CCr2NTi2 (Imma) was studied in PBEsol+DMFT, where its electronic specific-heat coefficient γ equals 8.166 mJ/(mol K²).